Calculated properties

orthorhombic Zn3WN4 (Pmn21, #31), (110) facet; r2SCAN meta-GGA; surface energy σ 1.0 J m-2
hexagonal Zr2RuAl3 (P63/mmc, #194), (10-10) facet, terminated by Zr2Al over 2 Al; r2SCAN meta-GGA; surface energy σ 1.7 J m-2
6-manganese tetraphosphide, (010) facet, terminated by MnP4 over MnP2; r2SCAN meta-GGA; surface energy σ 1.7 J m-2
Fe6Ge5 (C2/m), (001) surface; r2SCAN meta-GGA; surface energy σ 1.3 J m-2
orthorhombic Cd3TeSe2 (Fdd2, #43), (100) facet; r2SCAN+rVV10; surface energy σ 0.4 J m-2
tetragonal Ce2Rh4Pt2B (P4/mmm, #123), (100) facet; r2SCAN meta-GGA; surface energy σ 1.9 J m-2
monoclinic La(SeO3)F (P21/c, #14), (100) facet; r2SCAN meta-GGA; surface energy σ 0.5 J m-2
monoclinic GeSiSe3 (P21/c, #14), (210) facet; r2SCAN+D4 (remark: perhaps lowered by a distortion); surface energy σ 0.2 J m-2
tetragonal Sr2SnGeO6 (I4/m, #87), (001) facet; r2SCAN meta-GGA; surface energy σ 1.3 J m-2
monoclinic NiTi3N4 (P21/m, #11), (101) facet; r2SCAN meta-GGA; surface energy σ 1.3 J m-2
CaLaGa3S7 (Cmm2), (100) surface; r2SCAN+rVV10 (remark: perhaps lowered by a distortion); surface energy σ 0.7 J m-2
TiMo2Au (P4/mmm), (001) surface; r2SCAN meta-GGA; surface energy σ 1.3 J m-2